{"compound": "tetragonal Zr₂Ir", "space_group": "I4/mmm", "method": "HSE06", "cell volume V [Å³]": 114.7, "number of atoms in the cell": 6}
{"compound": "tetragonal Hf₂Zr₃N₅", "space_group": "I4/mmm", "method": "PBEsol", "unit cell volume [Å³]": 232.4, "number of formula units Z": 2}
{"compound": "monoclinic CoIr₂S₅", "space_group": "C2/c", "method": "r2SCAN+rVV10", "cell volume [Å³]": 504.3, "number of formula units Z": 4, "volume per atom [Å³]": 15.76}
{"compound": "orthorhombic KNi₂Si", "space_group": "Pmmn", "method": "r²SCAN", "volume of the conventional unit cell (8 atoms) [Å³]": 160.0}
{"compound": "tetragonal Ta₈Hg", "space_group": "I4/mmm", "method": "HSE06", "unit-cell volume (Z = 2) [Å³]": 329.0}
{"compound": "tetragonal bismuth oxyselenide", "space_group": "I4/mmm", "method": "HSE06", "volume of the unit cell [Å³]": 183.9, "number of formula units Z": 2}
{"compound": "tetragonal lead(II) oxide", "space_group": "P4/nmm", "method": "rev-vdW-DF2", "unit-cell volume [Å³]": 81.96, "number of formula units Z": 2}
{"compound": "tetragonal lead titanate", "space_group": "P4mm", "method": "PBEsol", "cell volume V (5 atoms) [Å³]": 62.92, "volume per atom [Å³]": 12.58}
{"compound": "parkerite-type Rh₃Bi₂S₂", "method": "r2SCAN+rVV10", "unit cell volume [Å³]": 551.3, "number of atoms in the cell": 28}
{"compound": "trigonal Al₂AsSb", "space_group": "P3m1", "method": "r²SCAN", "volume of the conventional unit cell [Å³]": 104.4, "number of atoms in the cell": 4}
{"compound": "monoclinic Ba₂SrTaO₆", "space_group": "C2/m", "method": "r²SCAN", "volume of the unit cell [Å³]": 328.2, "number of formula units Z": 2}
{"compound": "tetragonal V₂Tl", "space_group": "I4/mmm", "method": "r²SCAN", "unit cell volume [Å³]": 97.51, "number of formula units Z": 2}
{"compound": "NiAlO4", "space_group": "Pmmm", "method": "r²SCAN", "conventional cell volume (12 atoms) [Å³]": 106.9, "volume per atom [Å³]": 8.906}
{"compound": "tetragonal Ra₂PoSe₂", "space_group": "I4/mmm", "method": "r2SCAN+rVV10", "unit-cell volume [Å³]": 375.7, "number of atoms in the cell": 10, "volume per atom [Å³]": 37.57}
{"compound": "monoclinic V₃Co₇", "space_group": "C2/m", "method": "r²SCAN", "conventional cell volume [Å³]": 214.4, "number of atoms in the cell": 20, "volume per atom [Å³]": 10.72}
{"compound": "monoclinic V₄Mn₅Co", "space_group": "C2/m", "method": "r²SCAN", "unit cell volume (Z = 2) [Å³]": 257.8, "volume per atom [Å³]": 12.89}
{"compound": "rock-salt indium nitride", "method": "LAK", "volume of the unit cell (8 atoms) [Å³]": 104.3}
{"compound": "tetragonal Fe₈GaN₄", "space_group": "I4/m", "method": "r²SCAN", "cell volume V [Å³]": 254.8, "number of formula units Z": 2}
{"compound": "trigonal In₂ZrCl₆", "space_group": "P-3m1", "method": "SCAN+rVV10", "conventional cell volume [Å³]": 244.5, "number of atoms in the cell": 9}
{"compound": "ferroelectric LiNbO3", "space_group": "R3c", "method": "MACE-MPA-0 (machine-learned potential)", "unit cell volume (hexagonal axes) [Å³]": 335.4, "number of atoms in the cell": 30}
{"compound": "orthorhombic LuYGa₂O₆", "space_group": "Imm2", "method": "r²SCAN", "cell volume V (20 atoms) [Å³]": 218.4}
{"compound": "tetragonal MnFe₃Al₈", "space_group": "P4/mmm", "method": "r²SCAN", "volume of the unit cell (Z = 1) [Å³]": 153.8}
{"compound": "tetragonal BaSrCuO₂Se", "space_group": "I4/mmm", "method": "SevenNet-0 (machine-learned potential)", "unit cell volume [Å³]": 473.4, "number of formula units Z": 4, "volume per atom [Å³]": 19.72}
{"compound": "Hf2Ni2AlSb", "space_group": "I-42d", "method": "PET-OMat-S (machine-learned potential)", "volume of the unit cell [Å³]": 433.7, "number of atoms in the cell": 24}
{"compound": "orthorhombic LaInHgTe₃", "space_group": "Cmcm", "method": "PBEsol", "conventional cell volume (24 atoms) [Å³]": 771.7, "volume per atom [Å³]": 32.15}
{"compound": "orthorhombic In₂AlP₃", "space_group": "C222₁", "method": "PET-OMat-S (machine-learned potential)", "unit-cell volume (Z = 4) [Å³]": 584.1}
{"compound": "hexagonal Ni₄Cu₂Be₃Si₃", "space_group": "P6₃/mmc", "method": "r²SCAN", "conventional cell volume [Å³]": 257.8, "number of atoms in the cell": 24}
{"compound": "tetragonal SrMn₂P₂", "space_group": "I4/mmm", "method": "r2SCAN+rVV10", "volume of the unit cell [Å³]": 194.2, "number of formula units Z": 2}
{"compound": "hexagonal MoNiCu", "space_group": "P-6m2", "method": "r²SCAN", "volume of the conventional unit cell (3 atoms) [Å³]": 36.90}
{"compound": "Heusler Ni₂TaAl", "method": "BEEF-vdW", "unit cell volume (Z = 4) [Å³]": 216.2}
{"compound": "rhombohedral HfSn₃S₈", "space_group": "R-3m", "method": "PBEsol", "unit cell volume (hexagonal axes) [Å³]": 826.3, "number of formula units Z": 3}
{"compound": "monoclinic MgSn", "space_group": "C2/m", "method": "r²SCAN", "conventional cell volume (Z = 4) [Å³]": 191.0, "volume per atom [Å³]": 23.87}